orthorhombic Ga4NdNaSe8 in Fddd / r²SCAN+rVV10 shifted to the HSE06 gap / n_a(589 nm): 2.88 / index of refraction for b-polarized light (589 nm): 2.64 / RI at 589 nm (along c): 2.68
WC in P4/nmm / HSE06 / density of electronic states g(E) within roughly 0.2 eV on either side of the Fermi level: 0.390 states/eV per atom / mean magnitude of the group velocity on the Fermi surface: 8.851 10⁵ m/s
CaPdPtGe2 in P4/nmm, (100) surface, 6.5 Å film / PBEsol (remark: doubtful) / density of electronic states g(E) within roughly 0.2 eV on either side of the Fermi level: 0.568 states/eV per atom
tetragonal NiCoLaSi2 in I-4m2 / r²SCAN / distance between the nearest cobalt and silicon atoms: 2.33 angstrom / distance between the nearest nickel and silicon atoms: 2.33 angstrom / distance between the nearest lanthanum and silicon atoms: 3.17 angstrom
rhombohedral UCe3Li3Se8 in R-3m / r²SCAN+rVV10 / magnetic moment per atom: 0.3 Bohr magnetons per atom
tetragonal Pb4MgSSe4 in I4/m, P = 3 GPa / BEEF-vdW / directionally averaged hole effective mass (harmonic mean): 0.221 m_0
Zn4B2S6O25 in P-3 / r²SCAN / heat capacity per unit mass at constant volume and 298 K: 0.649 kJ/(kg K)
tetragonal Al13Mn4Si4 in I-4m2, iron atom occupying a manganese lattice site (Fe_Mn), 1-in-8 replacement / HSE06 / density of electronic states g(E) within roughly 0.4 eV on either side of the Fermi level: 0.322 states/eV per atom / spin polarization near the Fermi level: 8.61 % / total spin moment m_s of the cell: 18.85 Bohr magnetons / largest on-site spin moment: 3.048 Bohr magnetons